1. hexagonal HgO: r2SCAN+D4 net magnetization 0.00 Bohr magnetons per atom
2. Sr3Lu2O2F8 (space group C2/m): DFT-HSE06 theoretical band gap 6.06 eV